Formula; Space group; Theory; Remark; Result
Ta₂O₅; Cmmm, no. 65; SevenNet-0 (machine-learned potential); -; unit cell volume (Z = 2) 198.0 Å³
InSb-I; -; MACE-MPA-0 (machine-learned potential); -; "volume of the conventional unit cell 289.0 Å³; number of atoms in the cell 8"
LiPtO(AsO₄); P1̄, no. 2; DFT-r2SCAN; -; "cell volume 176.8 Å³; number of formula units Z 2; volume per atom 11.05 Å³"
Ca₂Fe₂O₅; Ima2, no. 46; r2SCAN+U; -; "unit cell volume 447.5 Å³; number of atoms in the cell 36"
Ru₂FeBi; Fm3̄m, no. 225; DFT-PBE; doubtful; volume of the unit cell (Z = 4) 257.0 Å³
LiBa₄Ga₅Se₁₂; P4̄2₁c, no. 114; BEEF-vdW; -; unit cell volume (44 atoms) 1287 Å³
HfNbTi2O8; P422; SevenNet-0 (machine-learned potential); doubtful: the cells may differ in a second way, such as a distortion that only some of them made, so their differences needn't come from the stated change; "unit cell volume (Z = 1) 125.4 Å³; volume per atom 10.45 Å³"
CuV(PO₄)₂; P2₁/m, no. 11; DFT-r2SCAN; -; "unit cell volume 269.8 Å³; number of formula units Z 2"